Calculated properties

formula & space group & method & result \\
\hline
monoclinic LaHO$_{2}$ & P2$_{1}$/m & PBEsol & unit cell volume 104.3 Å³; number of atoms in the cell 8; volume per atom 13.03 Å³ \\
TiMo3C2N2 & P-3m1 & PBEsol & unit cell volume 79.95 Å³; number of atoms in the cell 8 \\
rhombohedral AsI$_{3}$ & R-3 & PBE+D3(BJ) & unit cell volume (hexagonal axes, Z = 6) 868.9 Å³ \\
SrPbTe2 & R-3m & SevenNet-0 (machine-learned potential) & unit cell volume (hexagonal axes, Z = 3) 443.1 Å³; volume per atom 36.93 Å³ \\